First-principles data

UNi4Sn [F-43m] was studied in r²SCAN, where its calculated bandgap energy equals 0.0 eV.
Tl₂Te₅ [Cmc2₁] was studied in HSE, where its calculated bandgap energy equals 0.3 eV.
Within DFT-LDA, SrZnIn₃ [Fmm2] is found to have a calculated bandgap energy of 0.0 eV.
Ag₂TeBr₆ [R-3] was studied in HSE, where its calculated bandgap energy equals 2.9 eV.
Within HSE, Ag₃AuSiO₄ [P-1] is found to have a calculated bandgap energy of 1.9 eV.
Within HSE, NiRh₇Pd₂ [C2] is found to have a calculated bandgap energy of 0.0 eV.
Within HSE, NbNi₂Se₃ [P2₁/m] is found to have a calculated bandgap energy of 0.0 eV.
Within HSE, Hg2BeTe3 [Cc] is found to have a calculated bandgap energy of 1.1 eV.